Simulation summary

Calculations on GaIn2Co4Ru in I4mm, tetragonal with BEEF-vdW yield a density of electronic states g(E) within roughly 0.4 eV on either side of the Fermi level of 0.842 states/eV per atom, a spin polarization ratio near the Fermi energy of -20.48 % and a largest local spin magnetic moment μ_spin of 1.391 μB.
Calculations on the point defect Cu_{Ge} (site 2 of 3) in ZnPd3La2Ge4 in C222, orthorhombic (site fraction 1/12) with r2SCAN meta-GGA yield a density of electronic states g(E) within roughly 0.4 eV on either side of the Fermi level of 0.400 states/eV per atom.
Calculations on a neutral Cu-on-Au antisite in GdAuCu4 in F-43m (24-atom cell) with HSEsol yield a density of electronic states g(E) within roughly 0.4 eV on either side of the Fermi level of 0.366 states/eV per atom, a spin polarization ratio near the Fermi energy of -11.50 %, a net spin magnetisation per cell of 29.22 μB and a largest local spin magnetic moment μ_spin of 7.108 μB.
Calculations on Zr2CN in Pmmm, orthorhombic (superlattice with 3/3 periodicity) with r2SCAN meta-GGA yield a density of electronic states g(E) within roughly 0.4 eV on either side of the Fermi level of 0.261 states/eV per atom, a Voigt–Reuss–Hill shear modulus of 179.6 GPa, a Young's modulus E in the Hill approximation of 433.0 GPa, a Poisson's ratio from the Hill-averaged bulk and shear moduli of 0.205, a longitudinal wave speed cL in a polycrystal of 8.398 km/s and a speed of sound (shear waves, polycrystal) of 5.114 km/s.
With r2SCAN meta-GGA, we obtain for a neutral Hf interstitial in Hf5Ga2C3 in P-1 (30-atom cell) a density of electronic states g(E) within roughly 0.4 eV on either side of the Fermi level of 0.238 states/eV per atom.
Calculations on Ga substituting for Si (site 2 of 3) in MoNi2Si3 in R3m (1 in 12) with r2SCAN meta-GGA yield a density of electronic states g(E) within roughly 0.4 eV on either side of the Fermi level of 0.451 states/eV per atom.
Calculations on ordered Si1.5Sn0.5C in P3m1, trigonal (pressurized to 8 GPa) with r2SCAN-L yield a density of electronic states g(E) within roughly 0.4 eV on either side of the Fermi level of 0.120 states/eV per atom.
Calculations on NiCoPt10 in P2/m, monoclinic with HSE06 hybrid DFT (remark: not the ground state) yield a density of electronic states g(E) within roughly 0.4 eV on either side of the Fermi level of 0.521 states/eV per atom, a spin polarization ratio near the Fermi energy of 2.48 % and a largest local spin magnetic moment μ_spin of 2.528 μB.
With r2SCAN meta-GGA, we obtain for Sn3Ni4Sb in Pmm2, orthorhombic a density of electronic states g(E) within roughly 0.4 eV on either side of the Fermi level of 0.457 states/eV per atom.
With HSE06 hybrid DFT, we obtain for the point defect Sr_{Ca} (next to 3 Ir and 10 Sn) in Sn4IrRuCa2 in Amm2, orthorhombic (site fraction 1/8) a density of electronic states g(E) within roughly 0.4 eV on either side of the Fermi level of 0.362 states/eV per atom.
With DFT (PBEsol), we obtain for AlV3N2 in P63/mmc, hexagonal a density of electronic states g(E) within roughly 0.4 eV on either side of the Fermi level of 0.823 states/eV per atom, a Voigt–Reuss–Hill shear modulus of 136.0 GPa, a Young's modulus E in the Hill approximation of 339.2 GPa, a C11 of 399.2 GPa, a C12 of 139.3 GPa and a C13 of 132.7 GPa.
Calculations on Y6As2SbBi3 in C2/m (at 4 GPa) with DFT (PBEsol) yield a density of electronic states g(E) within roughly 0.4 eV on either side of the Fermi level of 0.188 states/eV per atom.